Computed values

According to r2SCAN, Ca3Pd2Ge2 (Pbcm) has a states at the Fermi level per eV per atom of its element (Ca 3d) of 0.21, a states at the Fermi level per eV per atom of its element (Pd 4d) of 0.21, a states at the Fermi level per eV per atom of its element (Ge 4s) of 0.024 and a states at the Fermi level per eV per atom of its element (Ge 4p) of 0.47.
At the HSE06 level, the vacancy-N pair (Vac_O–N_O) in zircon-type HfSiO4 shows a binding energy (positive if they attract) (Fermi level at mid-gap) of 0.60 eV and a binding energy (positive if they attract) (between neutral defects) of 1.23 eV.
According to r2SCAN with spin–orbit coupling, Sr3MoN4 (C2/c) has a valence spin splitting of 0.00 meV, a valence spin splitting coefficient α of 0.00 eV Å, a conduction spin splitting of 0.00 meV and a conduction spin splitting coefficient α of 0.00 eV Å.
At the r2SCAN level, MgHf2Pt2 (Immm) shows a volume of 18.6 Å³/atom.
At the r2SCAN level, MgZrN2 (R-3m) (at 300 K) shows a frequency below which heat is carried (50%) of 115 cm-1 and a frequency below which heat is carried (90%) of 292 cm-1.
According to r2SCAN, BaHgSn (P63/mmc) has a nearest neighbours (Hg–Sn) of 2.85 Å and a nearest neighbours (Ba–Hg) of 3.74 Å.
At the r2SCAN level, YRh2Ga (P4/mmm) shows a plasma frequency of 3.20 eV, a rms Fermi velocity of 6.03 ×10⁵ m/s, a resistivity times mean free path of 30.4 ×10⁻¹⁶ Ω m², a lowest plasma frequency of 2.87 eV, a highest plasma frequency of 3.79 eV and a resistivity times mean free path along best axis of 21.4 ×10⁻¹⁶ Ω m².
According to r2SCAN+rVV10 shifted to the HSE06 gap, K6BaBr8 (Fm-3m) has a refractive index at long wavelengths of 1.62, an electronic permittivity of 2.61, a refractive index at 589 nm of 1.64, a Abbe number of 37, an onset of direct absorption at 1 per μm of 5.77 eV and a calculated onset above band gap of 0.01 eV.
According to r2SCAN+U, Ba3Fe2O8 (C2/m) has an energy above hull of 106 meV/atom and a density of 5.33 g/cm³.
At the HSE06 with spin–orbit coupling level, holes in TaPtS5 (Cmcm) shows a Seebeck coefficient at 900 K (doping 1e+19 per cm³) of 4 μV/K, a Seebeck coefficient at 900 K (doping 1e+20 per cm³) of 4 μV/K and a Seebeck coefficient at 900 K (doping 1e+21 per cm³) of 10 μV/K.
At the r2SCAN level, U3O8(OH)2 (P-1) shows a mean on site force constant (U) of 690 N/m, a mean on site force constant (O) of 231 N/m and a mean on site force constant (H) of 257 N/m.
According to r2SCAN+rVV10, C22H32N2O5 (P1) has an elastic constant (C11) of 32.4 GPa, an elastic constant (C12) of 3.4 GPa, an elastic constant (C13) of 5.6 GPa, an elastic constant (C22) of 20.4 GPa, an elastic constant (C23) of 7.4 GPa and an elastic constant (C33) of 15.2 GPa.
According to r2SCAN+rVV10, ordered Mg0.5Zn0.5Te (P3m1) has a field gradient Vzz (Mg) of 0.013 ×10²¹ V/m², a field gradient's asymmetry (Mg) of 0.00, a quadrupole coupling size (Mg) of 0.063 MHz, a highest NQR line (Mg) of 0.019 MHz, a field gradient Vzz (Zn) of -0.37 ×10²¹ V/m² and a field gradient's asymmetry (Zn) of 0.00.
At the AMSET without the carriers' screening of phonons (r2SCAN's bands fitted to HSE06's, with spin-orbit coupling) level, BaThTe3 (Pnma) (temperature: 900, bands: hse06, carriers: holes, doping: 19) shows a mobility of holes at 900 K by AMSET of 2 cm²/(V s), a mobility of holes at 900 K by AMSET along the second-best axis of 3 cm²/(V s), a share of polar phonons in the pure crystal's scattering of holes at 900 K of 97 %, a rate at which polar phonons scatter holes in the pure crystal at 900 K of 629.5 per ps, a mobility with 10¹⁹ holes per cm³ at 900 K by AMSET of 2 cm²/(V s) and a conductivity with 10¹⁹ holes per cm³ at 900 K by AMSET of 4 S/cm.
At the r2SCAN level, Ba3Hf2O7 (I4/mmm) (at 600 K) shows a median free path (heat carriers) of 6.8 nm, a median speed (heat carriers) of 2.7 km/s and a median lifetime (heat carriers) of 3.1 ps.
According to r2SCAN, Ca3Au2Sb (P-3m1) has a states at the Fermi level of 0.26 per eV per atom.